First-principles data

Task: estimate the PET-OMat-S (machine-learned potential) result for cubic Li5SbO [#216].
Answer: cell volume V 469.9 Å³ and number of formula units Z 4

Q: What does r2SCAN+rVV10 give for tetragonal Eu2YbAsCl3 [#123]?
A: The cell volume V is 197.5 Å³ and the number of formula units Z is 1.

Q: What does HSE06 give for trigonal BaCa2SrNb2O9 [#164]?
A: The unit cell volume is 234.5 Å³ and the number of formula units Z is 1.

Task: estimate the MACE-MPA-0 (machine-learned potential) result for cubic Na3Li5Se4 [#215].
Answer: volume of the conventional unit cell 260.9 Å³ and number of formula units Z 1

Task: estimate the PBEsol result for orthorhombic TaCrN2 [#44].
Answer: unit cell volume 74.79 Å³ and number of atoms in the cell 8

Q: What does r2SCAN give for monoclinic Co4Ni4Ir [#12]?
A: The conventional cell volume is 200.3 Å³ and the number of formula units Z is 2.

Q: What does PBEsol give for tetragonal MgK2SiSe4 [#121]?
A: The unit-cell volume is 495.5 Å³ and the number of formula units Z is 2.

Q: What does r2SCAN give for cubic Li4Tl3Pb [#229]?
A: The unit cell volume is 334.9 Å³ and the number of formula units Z is 2.

Task: estimate the N12 result for orthorhombic Cd2HgS3 [#36].
Answer: unit cell volume (24 atoms) 602.5 Å³

Task: estimate the r2SCAN result for monoclinic Mg2MnTaN4 [#10].
Answer: unit cell volume 81.12 Å³ and number of formula units Z 1

Task: estimate the MACE-MPA-0 (machine-learned potential) result for BaAl2Si2O8 [P-3].
Answer: cell volume 196.8 Å³ and number of formula units Z 1

Q: What does r2SCAN give for wurtzite SiC?
A: The unit cell volume is 41.35 Å³ and the number of formula units Z is 2.